Computed values

r2SCAN predicts that (H₃O)CoCl₃ (P6₃) has a ρ of 2.43 g/cm^3, a decomposition energy ΔEd (compound minus competing phases) of 21 meV/atom and a cohesive energy Ec of 3.25 eV/atom.